Computed values

Crystal & Space group & Case & Functional & Remark & Result \\
\hline
Al2O3(0001) (R-3c) grown on MoS2(0001) (P63/mmc) & - & - & r²SCAN+rVV10 & - & work of separation 0.436 J/m²; shortest distance across 2.77 Å; interface dipole 0.626 eV \\
divanadium hydride & I41/amd & - & r²SCAN & - & wavelength (dip in reflectance) 580 nm; reflectance (dip in reflectance) 53 % \\
Ti2Ru3Sn & P4/mmm & - & r²SCAN & - & plasma frequency 2.49 eV; rms Fermi velocity 4.01 ×10⁵ m/s; resistivity times mean free path 38.5 ×10⁻¹⁶ Ω m²; lowest plasma frequency 0.91 eV; highest plasma frequency 2.99 eV; resistivity times mean free path along best axis 27.4 ×10⁻¹⁶ Ω m² \\
PdPtCuZn & F-43m & - & r²SCAN & - & states at the Fermi level per eV per atom of its element (Pd 4d) 0.096; states at the Fermi level per eV per atom of its element (Pt 5d) 0.11; states at the Fermi level per eV per atom of its element (Cu 3d) 0.11; states at the Fermi level per eV per atom of its element (Zn 3d) 0.007 \\
In3S4 & Fd-3m & (111)-oriented surface, terminated by a half layer of In over In and 3 S & r²SCAN & - & tensile surface stress averaged over directions 1.4 N/m \\
CaMg3SiN4 & I41/a & N vacancy, site 16f at 0.1 0.42 0.45 & HSE06 & further charges may be stable & transition level above valence band (0/-1) 3.63 eV; transition level below conduction band (0/-1) 0.07 eV \\
Ta4Co5As5 & I-4 & Si_{As}, 8g site at (0.09, 0.21, 0.75), under growth conditions most favorable to the defect & r²SCAN with HSE06 band edges & further charges may be stable & formation energy with Fermi level at valence band top (charge 0) 0.90 eV; formation energy with Fermi level at valence band top (charge -1) 1.81 eV \\
ordered Sc0.5In0.5N & Cmmm & (1,1) superlattice & GAM & - & mean electron effective mass 0.33 m_e \\
amorphous Hf59La30Si11 oxide & - & - & r²SCAN with HSE06's shift & a learned potential made the glass & calculated Tauc gap 5.654 eV; refractive index at 633 nm 1.985 \\
BaC6 & P63/mmc & (0001)-oriented surface, different surface termination & r²SCAN+rVV10 & - & surface energy 0.8 J/m2 \\
IrSn2–O-terminated diamond(001) interface & - & - & r²SCAN with HSE06 band edges & this method failed its lab check & electron barrier 2.65 eV; hole barrier 2.65 eV \\
La2NiMnO6 & P21/c & - & r²SCAN+U & - & rms displacement at 298 K (Mn, a) 0.054 Å; rms displacement at 298 K (Mn, b) 0.054 Å; rms displacement at 298 K (Mn, c) 0.055 Å; rms displacement at 298 K (O, a) 0.081 Å; rms displacement at 298 K (O, b) 0.086 Å; rms displacement at 298 K (O, c) 0.082 Å \\
Li2NpO3 & Cmmm & - & r²SCAN & - & volume 13 Å³/atom \\
KLuSe2 & R-3m & - & r²SCAN+rVV10 & - & calculated least direct gap 3.25 eV \\
Mn2TiSnO6 & R3 & - & HSE06 & - & sizes of the largest moments within atomic spheres (Mn) 4.20 μB \\
Tl3(SeO4)2 & R-3m & - & r²SCAN+rVV10 & - & interband ε2 (0.5 eV) 0.00; interband ε2 (0.75 eV) 0.00; interband ε2 (1 eV) 0.00; interband ε2 (1.25 eV) 0.00; interband ε2 (1.5 eV) 0.16; interband ε2 (2 eV) 0.35 \\
HfAgCu & P4/nmm & - & PET-OMat-S (machine-learned potential) & - & elastic constant C44 38.89 GPa; Poisson's ratio (Hill average) 0.420 \\
Mg2Cd2Te3Se & C2 & - & G0W0@r²SCAN (with r²SCAN's spin-orbit coupling added) & - & calculated least direct gap by G0W0 with spin-orbit coupling 2.62 eV; calculated excess of the least direct gap over the band gap by G0W0 with spin-orbit coupling 0.00 eV \\
V2RhPt8 & C2/m & - & r²SCAN & - & states at the Fermi level 0.94 per eV per atom \\
Ba2Sr6PdAu & Fm-3m & - & r²SCAN & - & unscreened plasma energy of free electrons 2.37 eV; lowest plasmon 4.27 eV; width of clear window above plasmon 0.00 eV; plasmonic quality −ε1/ε2 at 633 nm 0.63; sunlight absorbed by an opaque piece 41 %; daylight through a 10 nm film 50 % \\
Zn3NF3 & Pm-3m & - & r²SCAN shifted to the HSE06 gap & - & refractive index at long wavelengths 1.88; electronic permittivity 3.54; refractive index at 589 nm 1.92; Abbe number 31; onset of direct absorption at 1 per μm 4.49 eV; calculated onset above band gap 1.54 eV \\
Pb7Cl2F12 & P-6 & - & r²SCAN & - & powder d 0.26 pm/V; largest d with pump and harmonic polarised alike 0.38 pm/V; Miller ratio 0.013 pm/V \\
Au3GaSn & P21/m & - & r²SCAN & - & calculated band gap 0.0 eV \\
rubidium germyl & R3m & (11-20)-oriented surface & r²SCAN+rVV10 & - & surface energy 0.1 J/m2 \\